First-principles data

r2SCAN+U run on PuRhAcO6 in P312 finished: magnitude of the O quadrupole coupling constant = 4.20 MHz, position of the highest-frequency peak in the oxygen NQR spectrum = 1.15 MHz